Simulation summary

[r2SCAN] Na₅PS₄Cl₂ (No. 38): electronic permittivity by r2SCAN = 3.04
[r2SCAN] Sr3(BO3)2 (R-3c): electronic permittivity by r2SCAN = 2.96
[r2SCAN] KCuP₂S₆ (No. 1): electronic permittivity by r2SCAN = 5.78
[r2SCAN] Ca₂MgSi₂O₇ (dicalcium magnesium disilicate) (No. 14): electronic permittivity by r2SCAN = 2.77
[r2SCAN] Ba₂YPaO₆ (No. 225): electronic permittivity by r2SCAN = 4.05
[r2SCAN] ZnIBr (No. 17): electronic permittivity by r2SCAN = 3.83
[r2SCAN] nitratine (NaNO3) (R-3c): electronic permittivity by r2SCAN = 2.21
[r2SCAN] half-Heusler lithium zinc nitride: electronic permittivity by r2SCAN = 6.59
[r2SCAN] Cs₂Mg₂(SO₄)₃ (No. 173): electronic permittivity by r2SCAN = 2.48
[r2SCAN] SrCuTeF (No. 129): electronic permittivity by r2SCAN = 6.04
[r2SCAN] Sr₂OI₂ (No. 72): electronic permittivity by r2SCAN = 3.72
[r2SCAN] BaAlBO4 (R3c): electronic permittivity by r2SCAN = 2.86
[r2SCAN] BeMoO₄ (beryllium molybdate) (No. 82): electronic permittivity by r2SCAN = 2.52
[r2SCAN] tetragonal sodium tetrathiophosphate (No. 114): electronic permittivity by r2SCAN = 3.94
[r2SCAN] Ca₄PBr₅ (No. 12): electronic permittivity by r2SCAN = 3.69
[r2SCAN] AgPaF₆ (No. 166): electronic permittivity by r2SCAN = 2.55
[r2SCAN] TlCuAu₂S₂ (No. 162): electronic permittivity by r2SCAN = 7.35
[r2SCAN] PbZn₄Sn₃O₁₂ (No. 146): electronic permittivity by r2SCAN = 4.75
[r2SCAN] Ca₂H₃Br (No. 166): electronic permittivity by r2SCAN = 4.52
[r2SCAN] LiGeBS4 (I-4): electronic permittivity by r2SCAN = 5.57
[r2SCAN] Tl2AsF5 (Fmm2): electronic permittivity by r2SCAN = 3.12
[r2SCAN] double perovskite LiSr₂ReO₆ (No. 225): electronic permittivity by r2SCAN = 4.41
[r2SCAN] β-BBO (barium metaborate): electronic permittivity by r2SCAN = 2.69
[r2SCAN] titanite-type CaAlTaO₅: electronic permittivity by r2SCAN = 3.66